Calculated properties

PET-MAD-S 1.6 (machine-learned potential) predicts that NbSi4C5 (#156) has a volume of the conventional unit cell of 111.0 Å³ and a number of atoms in the cell of 10. PET-MAD-S 1.6 (machine-learned potential) predicts that Hg5SSe4 (R3m) has a unit cell volume (hexagonal axes) of 871.3 Å³ and a number of formula units Z of 3.